Q: What does r²SCAN give for PdY2La (Cmcm, orthorhombic)?
A: The mean Bader effective charge Q_B of La is 0.59 e, the mean Bader effective charge Q_B of Y is 0.91 e and the mean Bader effective charge Q_B of Pd is -2.41 e.

Task: estimate the PBEsol result for In2GaAsBi2 (Cm, monoclinic) (remark: without LO-TO splitting).
Answer: highest optical phonon frequency at Γ 151 cm-1

Q: What does r²SCAN + SOC give for electrons in Na2U2SiO8F2 (I41/amd) (remark: The electrons are so heavy that they may hop rather than move in bands, which the calculation assumes)?
A: The thermopower at 600 K for a doping level of 1e+18 cm⁻³ is -845 uV/K, the thermopower at 600 K for a doping level of 1e+19 cm⁻³ is -646 uV/K, the thermopower at 600 K for a doping level of 1e+20 cm⁻³ is -448 uV/K and the thermopower at 600 K for a doping level of 1e+21 cm⁻³ is -246 uV/K.

Task: estimate the PBEsol+DMFT at 600 K result for V2CrO7 (I-4m2, tetragonal) (double counting: following, bands: pbesol, kelvin: 600).
Answer: magnetic-ion character at the poorer band edge in DMFT, set to 0 if gapless or if a wide band determines the gap 0.00 %

Q: What does r²SCAN+U give for V2Si2O7 (P-1, triclinic) (at 300 K)?
A: The lattice thermal conductivity is 7.4 W/m·K, the isotope-pure lattice thermal conductivity (LTC) is 7.4 W/m·K, the lattice thermal conductivity κ_L for 100 nm grains is 5.1 W/m·K, the lattice thermal diffusivity (D_lat) is 2.9 mm²/s, the C_V is 2.52 MJ/(m³ K) and the specific-heat-weighted anharmonic phonon linewidth in percent of frequency is 2.2.

Q: What does r²SCAN+rVV10 give for Cs2HI (R-3m, rhombohedral)?
A: The density-of-states mass of conduction electrons is 0.54 m₀, the conduction band effective density of states N_c at 300 K is 1e+19 per cm³, the energy separation to the next conduction band is 1.35 eV, the hole effective mass m_h* is 6.8 m₀, the hole density-of-states effective mass is 11 m₀ and the effective density of states at the valence band edge at 300 K is 8.8e+20 per cm³.

Task: estimate the PBEsol result for Al2Cu5Au (I4/mmm, tetragonal).
Answer: formation energy per atom -0.19 eV/atom

Q: What does r²SCAN give for CaTa2O11P2 (C2/c, monoclinic)?
A: The V_zz(Ca) is 2.04 ×10²¹ V/m², the EFG asymmetry (Ca) is 0.13, the size of the Ca NMR quadrupolar coupling C_Q is 2.02 MHz, the highest-frequency Ca NQR line is 0.431 MHz, the V_zz(Ta) is 10.8 ×10²¹ V/m² and the EFG asymmetry (Ta) is 0.79.

Q: What does r²SCAN with HSE06 band edges give for a chromium substitutional on tin (Cr_Sn) in copper magnesium tin selenide (I-4, tetragonal) (in the growth that favours it most) (remark: further charges may be stable)?
A: The defect formation energy E^f for a mid-gap Fermi level is 1.03 eV.

Q: What does PBEsol give for the (10-10) surface of VCo (P6_3/mmc, hexagonal) (12.2 Å film)?
A: The average nearest-neighbor distance is 2.364 Å, the film thickness measured between the outermost atomic centers is 11.02 Å and the minimum atomic pair distance r_min is 2.185 Å.

Q: What does r²SCAN give for AlCdSbTe (R3m, rhombohedral)?
A: The formation energy per atom is -0.22 eV/atom.

Q: What does r²SCAN+rVV10 give for SrTeS3 (Pna2_1, orthorhombic)?
A: The centroid of the Sr-projected phonon DOS is 96 cm-1, the centroid of the Te-projected phonon DOS is 132 cm-1 and the centroid of the S-projected phonon DOS is 200 cm-1.

Task: estimate the r²SCAN+rVV10 result for Bi2Cu2ScO4Te2 (I4/mmm).
Answer: N(E_F) 0.16 per eV per atom

Task: estimate the r²SCAN result for Pt2PdMgO6 (Cmmm, orthorhombic).
Answer: density-of-states mass of conduction electrons 3.6 m₀, conduction band effective density of states N_c at 300 K 1.7e+20 per cm³, energy separation to the next conduction band 0.22 eV, hole effective mass m_h* 1.4 m₀, hole density-of-states effective mass 3.7 m₀ and effective density of states at the valence band edge at 300 K 1.8e+20 per cm³

Task: estimate the r²SCAN result for Mg8In3 (C2/m).
Answer: stiffness coefficient c44 19.3 GPa, stiffness coefficient c55 21.0 GPa, stiffness coefficient c66 21.6 GPa, stiffness coefficient c15 -1.7 GPa, stiffness coefficient c25 2.4 GPa and stiffness coefficient c35 -1.8 GPa

Q: What does r²SCAN with hybrid band edges give for amorphous Si0.4Zr0.6O2/4H-SiC (remark: a learned potential made the glass; this method failed a lab check: barrier for electrons)?
A: The CBO (Si0.4Zr0.6O2 relative to 4H-SiC) is 1.021 eV.

Task: estimate the r²SCAN result for CaHo2S4 (Pnma) (remark: 4f levels left out).
Answer: convex hull distance ΔE_hull 0.0 meV/atom and ρ 5.05 g cm⁻³
Measurements on it find a density of 5.1 g/cm³ (orthorhombic).

Task: estimate the r²SCAN result for LaTiTaO6 (C2) (remark: signs depend on the cell's orientation).
Answer: piezo coefficient d34 -0.3 pC/N and piezo coefficient d36 2.2 pC/N

Task: estimate the HSE06 result for a molybdenum vacancy (V_Mo) in molybdenum sulfide selenide (P-6m2, hexagonal) (site 1d at 1/3 2/3 0.5).
Answer: (0/+) CTL above the VBM 0.26 eV and (0/+) CTL below the CBM 0.73 eV

Q: What does LDA give for a freestanding sheet of Ti2PSe2 (R-3m, rhombohedral) (1 layer)?
A: The electron work function is 5.52 eV.

Task: estimate the RPBE result for AgY (Pm-3m, cubic).
Answer: lattice parameter a 3.688 Å
Measurements on it find a = 3.62 Å (CsCl type, 298 K).

Task: estimate the r²SCAN+rVV10 result for the tetragonal Mn2Au(001)/pyroxene-type BiGaO3(001) interface (remark: this method failed a lab check: work of separation).
Answer: interfacial work of separation 1.91 J/m2

Q: What does r²SCAN give for a neutral zirconium vacancy (V_Zr) in CrB-type PtZr (Zr-rich)?
A: The defect formation energy (no ionic relaxation) is 4.16 eV and the change in net magnetisation is 0.0 Bohr magnetons.

Q: What does r²SCAN give for Fe6MnP4 (P-6m2, hexagonal)?
A: The plasma energy ħω_p is 3.11 eV, the RMS Fermi velocity is 2.94 ×10⁵ m/s, the product of resistivity and mean free path is 18.3 ×10⁻¹⁶ Ω m², the minimum plasma frequency is 2.67 eV, the Drude plasma energy (maximum over directions) is 3.84 eV and the product of resistivity and electron mean free path along the most favourable axis is 12.0 ×10⁻¹⁶ Ω m².

Task: estimate the PBEsol result for PdMg2O3 (Immm, orthorhombic).
Answer: mean density of states in a window of roughly ±0.2 eV centred on E_F 0.617 states/eV per atom

Task: estimate the MACE-MPA-0 (machine-learned potential) result for AgYSSe (Cmm2, orthorhombic).
Answer: average volume per atom 23.4 A^3/atom

Q: What does r²SCAN give for the (10-10) surface of Zn4CdS5 (P3m1, trigonal) (terminated by Cd2Zn3S5 over Zn5S5 and, on the other side, terminated by Zn5S5 over Cd2Zn3S5)?
A: The mean E_surf is 0.42 J/m2 and the mean surface stress (f_xx + f_yy)/2 (tension positive) is 0.3 N/m.

Q: What does r²SCAN+rVV10 with HSE06 band edges give for an iridium substitutional on tungsten (Ir_W) in 2H-tungsten diselenide (remark: further charges may be stable)?
A: The spectral width of the emission at T = 300 K (e⁻ capture, initial q = +1) is 0.16 eV.

Task: estimate the r²SCAN + SOC result for RuNiY2 (Fm-3m, cubic).
Answer: spin part of the magnetisation 0.05 T

Task: estimate the r²SCAN result for Bi3InSTe5 (Cm, monoclinic) (remark: doubtful).
Answer: effective mass of electrons 0.19 m₀

Task: estimate the r²SCAN+rVV10 shifted to the HSE06 gap result for TlCuThTe3 (Cmcm).
Answer: calculated excess of the optical onset over the energy gap 0.31 eV, optical absorption edge at 10 μm⁻¹ (direct transitions only) 2.56 eV, direct optical absorption coefficient α at λ = 589 nm 2.1 per μm and theoretical maximum power conversion efficiency of a 0.5 μm thick solar cell from direct absorption 20.9 %

Task: estimate the r²SCAN result for Ru3Mo (P6_3/mmc, hexagonal).
Answer: mean Bader effective charge Q_B of Mo 0.83 e and mean Bader effective charge Q_B of Ru -0.28 e